{"formula": "Cr2Rh", "sg": "Fd-3m", "xc": "DFT (r2SCAN)", "shear modulus [GPa]": 129, "Young's modulus [GPa]": 335, "Poisson ratio": 0.29, "density [g/cm³]": 9.44, "hydrostatic bulk modulus [GPa]": 271, "universal anisotropy index": 0.11}
{"formula": "GaGePd6", "sg": "I-42m", "xc": "DFT (r2SCAN)", "shear modulus [GPa]": 48.9, "Young's modulus [GPa]": 134, "Poisson ratio": 0.37, "density [g/cm³]": 10.9, "hydrostatic bulk modulus [GPa]": 167, "universal anisotropy index": 0.16}
{"formula": "Ga2LaRu3", "sg": "P6/mmm", "xc": "DFT (r2SCAN)", "shear modulus [GPa]": 63.3, "Young's modulus [GPa]": 167, "Poisson ratio": 0.32, "density [g/cm³]": 9.12, "hydrostatic bulk modulus [GPa]": 153, "universal anisotropy index": 0.04}
{"formula": "Ca7Mg", "sg": "I4/mmm", "xc": "DFT (r2SCAN)", "shear modulus [GPa]": 9.8, "Young's modulus [GPa]": 25.1, "Poisson ratio": 0.28, "density [g/cm³]": 1.59, "hydrostatic bulk modulus [GPa]": 19.0, "universal anisotropy index": 3.8}
{"formula": "BaRhAsF", "sg": "P4/nmm", "xc": "DFT (r2SCAN)", "shear modulus [GPa]": 34.2, "Young's modulus [GPa]": 88.6, "Poisson ratio": 0.30, "density [g/cm³]": 6.71, "hydrostatic bulk modulus [GPa]": 71.9, "universal anisotropy index": 0.36}
{"formula": "AsCaPt", "sg": "I41md", "xc": "DFT (r2SCAN)", "shear modulus [GPa]": 34.0, "Young's modulus [GPa]": 91.2, "Poisson ratio": 0.34, "density [g/cm³]": 8.07, "hydrostatic bulk modulus [GPa]": 90.4, "universal anisotropy index": 0.23}
{"formula": "SrCaB5O9Cl·H2O", "sg": "P1", "xc": "DFT (r2SCAN)", "shear modulus [GPa]": 51.2, "Young's modulus [GPa]": 128, "Poisson ratio": 0.25, "density [g/cm³]": 3.02, "hydrostatic bulk modulus [GPa]": 82.2, "universal anisotropy index": 0.78}
{"formula": "P2Sr2Zn", "sg": "Ibam", "xc": "r2SCAN+rVV10", "shear modulus [GPa]": 31.4, "Young's modulus [GPa]": 79.3, "Poisson ratio": 0.26, "density [g/cm³]": 4.06, "hydrostatic bulk modulus [GPa]": 56.0, "universal anisotropy index": 0.13}
{"formula": "Pt4CuAu4Hg3", "sg": "P3m1", "xc": "DFT (r2SCAN)", "shear modulus [GPa]": 22, "Young's modulus [GPa]": 63}
{"formula": "MgMn3Te4", "sg": "P-4m2", "xc": "r2SCAN+rVV10", "shear modulus [GPa]": 12.0, "Young's modulus [GPa]": 32.9, "Poisson ratio": 0.37, "density [g/cm³]": 4.61, "hydrostatic bulk modulus [GPa]": 41.3, "universal anisotropy index": 0.78}
{"formula": "Ge2O6Ti", "sg": "P-31m", "xc": "DFT (r2SCAN)", "shear modulus [GPa]": 149, "Young's modulus [GPa]": 372}
{"formula": "K3NaSi4", "sg": "P21/c", "xc": "DFT (r2SCAN)", "shear modulus [GPa]": 10.2, "Young's modulus [GPa]": 25.9, "Poisson ratio": 0.26, "density [g/cm³]": 1.71, "hydrostatic bulk modulus [GPa]": 18.3, "universal anisotropy index": 0.31}
{"formula": "Au3ScZn2", "sg": "P-3m1", "xc": "DFT (r2SCAN)", "shear modulus [GPa]": 21.2, "Young's modulus [GPa]": 59.9, "Poisson ratio": 0.42, "density [g/cm³]": 12.6, "hydrostatic bulk modulus [GPa]": 117, "universal anisotropy index": 2.3}
{"formula": "Zr3Se4", "sg": "Cmmm", "xc": "DFT (r2SCAN)", "shear modulus [GPa]": 41.9, "Young's modulus [GPa]": 108, "Poisson ratio": 0.29, "density [g/cm³]": 6.24, "hydrostatic bulk modulus [GPa]": 86.1, "universal anisotropy index": 2.6}
{"formula": "Co2Sc2Ti", "sg": "Immm", "xc": "DFT (r2SCAN)", "shear modulus [GPa]": 39.1, "Young's modulus [GPa]": 105, "Poisson ratio": 0.35, "density [g/cm³]": 5.18, "hydrostatic bulk modulus [GPa]": 112, "universal anisotropy index": 0.50}
{"formula": "Hf7O16Sr2", "sg": "R-3", "xc": "DFT (r2SCAN)", "shear modulus [GPa]": 98.0, "Young's modulus [GPa]": 252, "Poisson ratio": 0.29, "density [g/cm³]": 8.92, "hydrostatic bulk modulus [GPa]": 197, "universal anisotropy index": 0.16}